DFT results

At the r2SCAN meta-GGA level, CoFe₆Ge (R-3m) shows a single-crystal elastic constant C11 of 302 GPa, a single-crystal elastic constant C12 of 119 GPa, a single-crystal elastic constant C13 of 84.5 GPa, a single-crystal elastic constant C33 of 345 GPa, a single-crystal elastic constant C44 of 60.3 GPa and a single-crystal elastic constant C14 of -44.7 GPa. According to r²SCAN+rVV10, K4P2S6 (P21/c) has a single-crystal elastic constant C44 of 13.4 GPa, a single-crystal elastic constant C55 of 9.1 GPa, a single-crystal elastic constant C66 of 7.5 GPa, a single-crystal elastic constant C15 of -0.1 GPa, a single-crystal elastic constant C25 of 1.2 GPa and a single-crystal elastic constant C35 of 2.8 GPa. According to r²SCAN+rVV10, TiSbS₄ (P2/m) has a single-crystal elastic constant C44 of 8.3 GPa, a single-crystal elastic constant C55 of 11.1 GPa, a single-crystal elastic constant C66 of 53.8 GPa, a single-crystal elastic constant C15 of 2.9 GPa, a single-crystal elastic constant C25 of -3.3 GPa and a single-crystal elastic constant C35 of 0.0 GPa. At the r²SCAN+rVV10 level, CdCON₂H₄Cl₂ (P-1) shows a single-crystal elastic constant C24 of -5.1 GPa, a single-crystal elastic constant C25 of -4.9 GPa, a single-crystal elastic constant C26 of -3.5 GPa, a single-crystal elastic constant C34 of -9.6 GPa, a single-crystal elastic constant C35 of -8.6 GPa and a single-crystal elastic constant C36 of 4.6 GPa. At the r2SCAN meta-GGA level, Bi₂Ge₂O₇ (C2/m) (remark: elastically unstable) shows a single-crystal elastic constant C11 of 256 GPa, a single-crystal elastic constant C12 of 53.3 GPa, a single-crystal elastic constant C13 of 98.6 GPa, a single-crystal elastic constant C22 of 70.2 GPa, a single-crystal elastic constant C23 of 68.7 GPa and a single-crystal elastic constant C33 of 155 GPa. According to r2SCAN meta-GGA, Ga₂Rh₃Fe (P-3m1) has a single-crystal elastic constant C11 of 323 GPa, a single-crystal elastic constant C12 of 185 GPa, a single-crystal elastic constant C13 of 140 GPa, a single-crystal elastic constant C33 of 361 GPa, a single-crystal elastic constant C44 of 72.3 GPa and a single-crystal elastic constant C14 of -31.9 GPa. According to r²SCAN+rVV10, SrPS₄ (P-1) has a single-crystal elastic constant C45 of -5.9 GPa, a single-crystal elastic constant C46 of -0.8 GPa and a single-crystal elastic constant C56 of -1.9 GPa. At the r2SCAN meta-GGA level, YNb3(PO4)6 (R3) shows a single-crystal elastic constant C15 of 1.4 GPa. At the r²SCAN+rVV10 level, ordered AgInTe₁.₅S₀.₅ (C2) shows a single-crystal elastic constant C44 of 18.6 GPa, a single-crystal elastic constant C55 of 12.2 GPa, a single-crystal elastic constant C66 of 21.6 GPa, a single-crystal elastic constant C15 of -6.3 GPa, a single-crystal elastic constant C25 of 1.1 GPa and a single-crystal elastic constant C35 of 4.4 GPa. According to r2SCAN meta-GGA, Ir₅Ca₂B₄ (Fmmm) has a single-crystal elastic constant C11 of 415 GPa, a single-crystal elastic constant C12 of 99.9 GPa, a single-crystal elastic constant C13 of 111 GPa, a single-crystal elastic constant C22 of 301 GPa, a single-crystal elastic constant C23 of 140 GPa and a single-crystal elastic constant C33 of 428 GPa. At the r²SCAN+rVV10 level, CrNiSe₄ (C2/m) shows a single-crystal elastic constant C11 of 48.6 GPa, a single-crystal elastic constant C12 of 43.2 GPa, a single-crystal elastic constant C13 of 39.7 GPa, a single-crystal elastic constant C22 of 113 GPa, a single-crystal elastic constant C23 of 37.1 GPa and a single-crystal elastic constant C33 of 93.2 GPa. At the r2SCAN meta-GGA level, Zn₃Y₃Si₂ (Cmcm) shows a single-crystal elastic constant C44 of 50.0 GPa, a single-crystal elastic constant C55 of 68.9 GPa and a single-crystal elastic constant C66 of 55.0 GPa. At the r2SCAN meta-GGA level, PtTi (Pnma) shows a single-crystal elastic constant C44 of 87.1 GPa, a single-crystal elastic constant C55 of 55.1 GPa and a single-crystal elastic constant C66 of 86.9 GPa. At the r2SCAN meta-GGA level, Ti2WC3 (C2/m) shows a single-crystal elastic constant C46 of 30.2 GPa. At the r²SCAN+rVV10 level, CuN₂O₆ (P-1) shows a single-crystal elastic constant C24 of 1.8 GPa, a single-crystal elastic constant C25 of -3.4 GPa, a single-crystal elastic constant C26 of -0.1 GPa, a single-crystal elastic constant C34 of 3.9 GPa, a single-crystal elastic constant C35 of -1.3 GPa and a single-crystal elastic constant C36 of -1.0 GPa. According to r2SCAN meta-GGA, FeBaN₃ (C2/m) has a single-crystal elastic constant C46 of -1.1 GPa. According to r²SCAN+U, Fe₂Ca₂O₇ (Imma) has a single-crystal elastic constant C44 of 88.7 GPa, a single-crystal elastic constant C55 of 77.3 GPa and a single-crystal elastic constant C66 of 108 GPa. According to r²SCAN+U, Zn3Ni2Mn4O12 (C2/c) has a single-crystal elastic constant C44 of 91.3 GPa, a single-crystal elastic constant C55 of 93.5 GPa, a single-crystal elastic constant C66 of 89.5 GPa, a single-crystal elastic constant C15 of 10.9 GPa, a single-crystal elastic constant C25 of -4.7 GPa and a single-crystal elastic constant C35 of 5.8 GPa. At the r2SCAN meta-GGA level, TiP₄O₁₂ (C2/c) shows a single-crystal elastic constant C46 of 7.5 GPa. At the r²SCAN+rVV10 level, C₄HBr₂NO₂ (P2₁/c) shows a single-crystal elastic constant C44 of 6.4 GPa, a single-crystal elastic constant C55 of 13.9 GPa, a single-crystal elastic constant C66 of 9.6 GPa, a single-crystal elastic constant C15 of 7.6 GPa, a single-crystal elastic constant C25 of 9.8 GPa and a single-crystal elastic constant C35 of 2.0 GPa. According to r²SCAN+U, TiV3O8 (P1) has a single-crystal elastic constant C45 of 1.7 GPa, a single-crystal elastic constant C46 of 5.6 GPa and a single-crystal elastic constant C56 of -4.5 GPa. At the r2SCAN meta-GGA level, ScInGe (Cmcm) shows a single-crystal elastic constant C11 of 138 GPa, a single-crystal elastic constant C12 of 57.5 GPa, a single-crystal elastic constant C13 of 46.4 GPa, a single-crystal elastic constant C22 of 84.3 GPa, a single-crystal elastic constant C23 of 53.3 GPa and a single-crystal elastic constant C33 of 175 GPa. At the r2SCAN meta-GGA level, Ga₄SrO₇ (Pmn2₁) shows a single-crystal elastic constant C11 of 87.7 GPa, a single-crystal elastic constant C12 of 23.4 GPa, a single-crystal elastic constant C13 of 17.3 GPa, a single-crystal elastic constant C22 of 71.4 GPa, a single-crystal elastic constant C23 of 13.3 GPa and a single-crystal elastic constant C33 of 69.6 GPa. According to r2SCAN meta-GGA, cubic Laves phase Ni₂Np has a single-crystal elastic constant C11 of 194 GPa, a single-crystal elastic constant C12 of 99.8 GPa and a single-crystal elastic constant C44 of 53.5 GPa.